With r2SCAN+rVV10, we obtain for Tl3IF2 (P21/m) a 6s-projected electron count per Tl site in the occupied bands of 1.8, an occupied Tl 6s band center relative to the valence band maximum of -3.44 eV, a 6p-projected electron count per Tl site in the occupied bands of 0.8, an occupied Tl 6p band center relative to the valence band maximum of -3.24 eV, a 5p-projected electron count per I site in the occupied bands of 5.2 and an occupied I 5p band center relative to the valence band maximum of -1.18 eV.